Computed values

Q: What does r²SCAN+rVV10 with HSE06 band edges give for H(i) in Sr4BiI5 [C2/m] (remark: further charges may be stable)?
A: The (-1/+1) thermodynamic transition level above the valence band edge is 0.62 eV and the (-1/+1) thermodynamic transition level below the conduction band edge is 1.37 eV.

Q: What does r²SCAN+rVV10 with HSE06 band edges give for C(N) in PNF2 [Cmc21]?
A: The (0/+1) thermodynamic transition level above the valence band edge is 0.66 eV, the (0/+1) thermodynamic transition level below the conduction band edge is 7.00 eV, the (-1/0) thermodynamic transition level above the valence band edge is 3.58 eV and the (-1/0) thermodynamic transition level below the conduction band edge is 4.09 eV.

Q: What does HSE06 give for interstitial N in Ga3AlN4 [P-43m]?
A: The (+1/+2) thermodynamic transition level above the valence band edge is 0.40 eV, the (+1/+2) thermodynamic transition level below the conduction band edge is 3.23 eV, the (0/+1) thermodynamic transition level above the valence band edge is 2.32 eV, the (0/+1) thermodynamic transition level below the conduction band edge is 1.31 eV, the (-1/0) thermodynamic transition level above the valence band edge is 2.68 eV and the (-1/0) thermodynamic transition level below the conduction band edge is 0.95 eV.

Q: What does HSE06 give for P on Zn's site in chalcopyrite ZnGeP2 [I-42d]?
A: The (-1/0) thermodynamic transition level above the valence band edge is 1.34 eV and the (-1/0) thermodynamic transition level below the conduction band edge is 0.55 eV.

Q: What does r²SCAN with HSE06 band edges give for As(i) in Cu6As4S9 [P1] (remark: further charges may be stable)?
A: The (-1/+1) thermodynamic transition level above the valence band edge is 0.08 eV and the (-1/+1) thermodynamic transition level below the conduction band edge is 1.03 eV.

Q: What does DD-RSH-CAM give for S(Zn) in Zn5Se4S [R3m] (site at 0 0 0.6, multiplicity 3, Wyckoff letter a)?
A: The (-2/-1) thermodynamic transition level above the valence band edge is 2.14 eV and the (-2/-1) thermodynamic transition level below the conduction band edge is 0.94 eV.

Q: What does r²SCAN+rVV10 with HSE06 band edges give for O on As's site in Sr3Al2As4 [C2/c] (site 8f at 0.16 0.08 0.57) (remark: further charges may be stable)?
A: The (-1/+1) thermodynamic transition level above the valence band edge is 1.33 eV and the (-1/+1) thermodynamic transition level below the conduction band edge is 0.44 eV.

Task: estimate the HSE06 result for W(Ga) in Ga2O3 glass (mean across sites) (remark: this method failed its lab check; a learned potential made the glass; often metastable).
Answer: (0/+1) thermodynamic transition level above the valence band edge 3.93 eV, (0/+1) thermodynamic transition level below the conduction band edge -0.18 eV, (-1/0) thermodynamic transition level above the valence band edge 4.40 eV, (-1/0) thermodynamic transition level below the conduction band edge -0.65 eV, (0/+2) thermodynamic transition level above the valence band edge 3.65 eV and (0/+2) thermodynamic transition level below the conduction band edge 0.09 eV

Q: What does PBE0 give for F(i)–Hf(Zr) in m-ZrO2 (remark: Hf_Zr–F_i(+1) can rearrange into a lower defect; Hf_Zr–F_i can rearrange into a lower defect)?
A: The (0/+1) thermodynamic transition level above the valence band edge is 1.04 eV.

Task: estimate the DD-RSH-CAM result for Al(Mg) in CaMg2N2 [P-3m1].
Answer: (0/+1) thermodynamic transition level above the valence band edge 3.66 eV and (0/+1) thermodynamic transition level below the conduction band edge 0.01 eV

Task: estimate the DD-RSH-CAM result for Vac(S) in CsKZrS3 [C2/c] (on the 4e position, fractional coordinates 0, 0.79, 0.25) (remark: further charges may be stable).
Answer: (+1/+2) thermodynamic transition level above the valence band edge 2.38 eV, (+1/+2) thermodynamic transition level below the conduction band edge 1.63 eV, (0/+1) thermodynamic transition level above the valence band edge 3.16 eV and (0/+1) thermodynamic transition level below the conduction band edge 0.86 eV

Q: What does r²SCAN give for H(i) in GeO2 glass (mean across sites) (remark: the same calculation in HSE06 failed its lab check; a learned potential made the glass)?
A: The (0/+1) thermodynamic transition level above the valence band edge is 3.31 eV, the (-1/0) thermodynamic transition level above the valence band edge is 3.00 eV and the (-1/+1) thermodynamic transition level above the valence band edge is 3.16 eV.